Simulation summary

Li11CuZr4Nb4Te8O48 (P1); r²SCANh; conventional cell volume (Z = 1): 833.7 Å³
theta-CuAl2 (I4/mcm); MS2; unit-cell volume (12 atoms): 173.4 Å³
In4Sb2AsP (P-42m); PET-OMat-S+D3(BJ) (machine-learned potential); cell volume V: 247.5 Å³; number of formula units Z: 1
Ta2AlC (R3m); r2SCAN; volume of the unit cell (hexagonal axes, 12 atoms): 171.3 Å³
Tl2TeCl6 (Fm-3m); r2SCAN; volume of the conventional unit cell: 1046 Å³; number of atoms in the cell: 36
Ni2MnSn (P4/mmm); r2SCAN; unit-cell volume: 164.5 Å³; number of atoms in the cell: 12
Cu2Te (P21/c); rVV10; conventional cell volume (Z = 4): 225.9 Å³
LaCo4B (P6/mmm); PBE; unit-cell volume (12 atoms): 155.8 Å³
Sr2Cu2TiSe5 (C2/m); SevenNet-l3i5 (machine-learned potential); unit cell volume: 471.2 Å³; number of formula units Z: 2; volume per atom: 23.56 Å³
BeHgGe2P4 (Aem2); PBEsol; cell volume (Z = 4): 627.8 Å³; volume per atom: 19.62 Å³
TaNi2Se3 (P21/m); r²SCAN+rVV10; unit cell volume (Z = 2): 230.3 Å³
MnSe2O6 (P21/c); PBEsol; unit-cell volume (18 atoms): 245.1 Å³
Ga4PAs3 (Amm2); SCAN+rVV10; volume of the conventional unit cell: 350.4 Å³; number of atoms in the cell: 16; volume per atom: 21.90 Å³
TiGe2O6 (C222); rigid-ion Morse (force field); conventional cell volume (18 atoms): 319.9 Å³
MgMnSn (P4/nmm); HSE06; unit cell volume (6 atoms): 132.5 Å³
ScNi2B2 (C2/c); r²SCAN+rVV10; unit-cell volume (20 atoms): 218.2 Å³